Simulation summary

1. Ag4Se2S (C2/m): r2SCAN (ρλ)_max (worst transport axis) 220 ×10⁻¹⁶ Ω m²
2. Sr2AuIn5 (Cmcm): r2SCAN (ρλ)_max (worst transport axis) 39.5 ×10⁻¹⁶ Ω m²